compound	space group	system	functional	remark	result
amorphous silicon potassium oxide (K/(Si+K) = 0.3)	-	-	r2SCAN+rVV10	a learned potential made the glass; the cells have voids	Cahill-Pohl minimum thermal conductivity at 300 K 0.80 W/(m K); Cahill-Pohl minimum thermal conductivity at high temperature 0.87 W/(m K); longitudinal speed of sound 4.56 km/s; transverse speed of sound 2.72 km/s
LaRhIn5	P4/mmm	-	DFT (r2SCAN)	-	volume 24 Å³ per atom
triclinic Ti2Ni3Li5O10	P-1	-	r2SCAN+U	-	hole mass (at 10° from b) 1.6 m_e; hole mass (at 23° from [111]) 6.0 m_e; hole mass (at 4° from [10−1]) 8.5 m_e
TlSe-type In0.5Ga0.5Se	I4/mcm	conduction-band electrons	r2SCAN with spin–orbit coupling	The undoped crystal's own electrons and holes change the coefficient by 10 μV/K or more up to 10¹⁹ per cm³ at 300 K, up to 10²⁰ at 600 K and up to 10²⁰ at 900 K, and the second set's often at heavier doping and lower temperature too. Those values, of which some even have their sign reversed, hang on the overlap, and on giving electrons and holes the same relaxation time. r2SCAN can close a real gap. HSE06 gives these bands a gap of 0.10 eV	highest power factor over relaxation time (300 K) 2.7 ×10¹⁰ W/(m K² s); highest power factor over relaxation time (600 K) 9.7 ×10¹⁰ W/(m K² s); highest power factor over relaxation time (900 K) 18 ×10¹⁰ W/(m K² s)
tetragonal Mo8Ti(110) surface	I4/mmm	13.3 Å thick film	DFT (r2SCAN)	-	work function 4.5 eV
orthorhombic scandium(III) selenide	Fddd	N substituting for Se (N_Se), Wyckoff 16e, fractional coordinates (0.37, 0.12, 0.12), defect formation energy minimized over allowed chemical potentials	r2SCAN with HSE06 band edges	-	formation energy with Fermi level in mid gap 1.47 eV
rhombohedral SrMgC2O6	R-3	-	DFT (r2SCAN)	-	formation energy -2.3 eV per atom
rhombohedral CaSiB2O6	R-3	antisite Si on the B sublattice (Si_B), at the defect's most favorable μ limit	r2SCAN with HSE06 band edges	-	formation energy with Fermi level at valence band top (charge +1) -2.86 eV; formation energy with Fermi level at valence band top (charge 0) 3.15 eV; formation energy with Fermi level at valence band top (charge -1) 8.82 eV
rhombohedral Ni2Ac2Se	R-3m	-	r2SCAN+rVV10	-	sizes of spin moments (with spin-orbit coupling, Ni) 0.28 μB; net spin moment (with spin-orbit coupling) 0.41 μB per formula unit
orthorhombic Ba2Te2Se3S	Fmm2	-	hybrid DFT (HSE06)	-	volume 31 Å³ per atom
rhombohedral Pb2TlCsCl6	R3	-	hybrid DFT (HSE06)	-	lowest optical phonon at the zone centre (negative if imaginary) 31.04 cm⁻¹
Ca3Al3NbSi2O14	P321	self-trapped hole	DFT (r2SCAN)	-	trapping energy 1.19 eV; level above valence band 2.72 eV; distortion energy 1.53 eV; hopping barrier 0.56 eV